Calculations on La₅Al₃ (I4/mcm) with DFT (r2SCAN) yield a plasma energy ħω_p of 2.38 eV, a √⟨v_F²⟩ of 2.60 ×10⁵ m/s, a ρ·λ of 25.1 ×10⁻¹⁶ Ω m², a minimum plasma frequency of 1.97 eV, an ωp,max of 3.04 eV and a product of bulk resistivity and mean free path (ρ0λ) along the optimal axis of 17.6 ×10⁻¹⁶ Ω m².

Calculations on Ti2Ni3Si4 (Cmce) with DFT (r2SCAN) yield a plasma energy ħω_p of 2.81 eV, a √⟨v_F²⟩ of 3.04 ×10⁵ m/s, a ρ·λ of 20.3 ×10⁻¹⁶ Ω m², a minimum plasma frequency of 2.15 eV, an ωp,max of 3.22 eV and a product of bulk resistivity and mean free path (ρ0λ) along the optimal axis of 14.5 ×10⁻¹⁶ Ω m².

Calculations on Ca₂SnS (R3̄m) with r²SCAN+rVV10 yield a plasma energy ħω_p of 4.26 eV, a √⟨v_F²⟩ of 10.4 ×10⁵ m/s, a ρ·λ of 28.3 ×10⁻¹⁶ Ω m², a minimum plasma frequency of 0.30 eV, an ωp,max of 5.22 eV and a product of bulk resistivity and mean free path (ρ0λ) along the optimal axis of 18.9 ×10⁻¹⁶ Ω m².

Calculations on V2FePt2 (C2/m) with DFT (r2SCAN) yield a plasma energy ħω_p of 3.71 eV, a √⟨v_F²⟩ of 2.89 ×10⁵ m/s, a ρ·λ of 11.6 ×10⁻¹⁶ Ω m², a minimum plasma frequency of 3.43 eV, an ωp,max of 4.05 eV and a product of bulk resistivity and mean free path (ρ0λ) along the optimal axis of 10.0 ×10⁻¹⁶ Ω m².

With DFT (r2SCAN), we obtain for Ta₄C₂SbAs (P6̄m2) a plasma energy ħω_p of 4.64 eV, a √⟨v_F²⟩ of 5.23 ×10⁵ m/s, a ρ·λ of 13.8 ×10⁻¹⁶ Ω m², a minimum plasma frequency of 4.60 eV, an ωp,max of 4.72 eV and a product of bulk resistivity and mean free path (ρ0λ) along the optimal axis of 13.8 ×10⁻¹⁶ Ω m².

With DFT (r2SCAN), we obtain for V₃MnFe (C2/m) a plasma energy ħω_p of 4.38 eV, a √⟨v_F²⟩ of 3.33 ×10⁵ m/s, a ρ·λ of 10.5 ×10⁻¹⁶ Ω m², a minimum plasma frequency of 4.33 eV, an ωp,max of 4.46 eV and a product of bulk resistivity and mean free path (ρ0λ) along the optimal axis of 9.97 ×10⁻¹⁶ Ω m².

With DFT (r2SCAN), we obtain for HfRh₆Ge₄ (P6̄m2) a plasma energy ħω_p of 3.04 eV, a √⟨v_F²⟩ of 3.81 ×10⁵ m/s, a ρ·λ of 22.4 ×10⁻¹⁶ Ω m², a minimum plasma frequency of 2.67 eV, an ωp,max of 3.66 eV and a product of bulk resistivity and mean free path (ρ0λ) along the optimal axis of 17.8 ×10⁻¹⁶ Ω m².

With DFT (r2SCAN), we obtain for MgPt2Ag (I4/mmm) a plasma energy ħω_p of 6.69 eV, a √⟨v_F²⟩ of 9.06 ×10⁵ m/s, a ρ·λ of 10.2 ×10⁻¹⁶ Ω m², a minimum plasma frequency of 5.83 eV, an ωp,max of 7.08 eV and a product of bulk resistivity and mean free path (ρ0λ) along the optimal axis of 9.30 ×10⁻¹⁶ Ω m².

Calculations on Rb₃CaCe₃S₈ (R3̄m) with r²SCAN+rVV10 yield a plasma energy ħω_p of 0.13 eV, a √⟨v_F²⟩ of 0.12 ×10⁵ m/s, a ρ·λ of 401 ×10⁻¹⁶ Ω m², a minimum plasma frequency of 0.02 eV, an ωp,max of 0.16 eV and a product of bulk resistivity and mean free path (ρ0λ) along the optimal axis of 271 ×10⁻¹⁶ Ω m².

With DFT (r2SCAN), we obtain for Ti2Ag (Cmcm) a plasma energy ħω_p of 2.54 eV, a √⟨v_F²⟩ of 2.29 ×10⁵ m/s, a ρ·λ of 19.5 ×10⁻¹⁶ Ω m², a minimum plasma frequency of 1.23 eV, an ωp,max of 3.14 eV and a product of bulk resistivity and mean free path (ρ0λ) along the optimal axis of 13.8 ×10⁻¹⁶ Ω m².

With DFT (r2SCAN), we obtain for Y₃P₂S (P3̄m1) a plasma energy ħω_p of 4.15 eV, a √⟨v_F²⟩ of 8.11 ×10⁵ m/s, a ρ·λ of 23.8 ×10⁻¹⁶ Ω m², a minimum plasma frequency of 3.45 eV, an ωp,max of 4.46 eV and a product of bulk resistivity and mean free path (ρ0λ) along the optimal axis of 20.8 ×10⁻¹⁶ Ω m².

Calculations on SrScIn₂ (P4/mmm) with DFT (r2SCAN) yield a plasma energy ħω_p of 4.25 eV, a √⟨v_F²⟩ of 5.79 ×10⁵ m/s, a ρ·λ of 17.0 ×10⁻¹⁶ Ω m², a minimum plasma frequency of 3.77 eV, an ωp,max of 4.46 eV and a product of bulk resistivity and mean free path (ρ0λ) along the optimal axis of 15.3 ×10⁻¹⁶ Ω m².

With DFT (r2SCAN), we obtain for La₂NSe (R3̄m) a plasma energy ħω_p of 3.49 eV, a √⟨v_F²⟩ of 4.85 ×10⁵ m/s, a ρ·λ of 20.4 ×10⁻¹⁶ Ω m², a minimum plasma frequency of 2.67 eV, an ωp,max of 3.84 eV and a product of bulk resistivity and mean free path (ρ0λ) along the optimal axis of 17.2 ×10⁻¹⁶ Ω m².

Calculations on SrCaSbF₂ (I4mm) with DFT (r2SCAN) yield a plasma energy ħω_p of 4.49 eV, a √⟨v_F²⟩ of 10.9 ×10⁵ m/s, a ρ·λ of 26.4 ×10⁻¹⁶ Ω m², a minimum plasma frequency of 0.19 eV, an ωp,max of 5.50 eV and a product of bulk resistivity and mean free path (ρ0λ) along the optimal axis of 17.6 ×10⁻¹⁶ Ω m².

With DFT (r2SCAN), we obtain for ZrNiCuGa (F4̄3m) a plasma energy ħω_p of 3.46 eV, a √⟨v_F²⟩ of 4.27 ×10⁵ m/s and a ρ·λ of 18.0 ×10⁻¹⁶ Ω m².

Calculations on Gd₃Au₄Al₂ (C2/m) with DFT (r2SCAN) yield a plasma energy ħω_p of 2.99 eV, a √⟨v_F²⟩ of 3.82 ×10⁵ m/s, a ρ·λ of 22.5 ×10⁻¹⁶ Ω m², a minimum plasma frequency of 2.30 eV, an ωp,max of 3.68 eV and a product of bulk resistivity and mean free path (ρ0λ) along the optimal axis of 15.6 ×10⁻¹⁶ Ω m².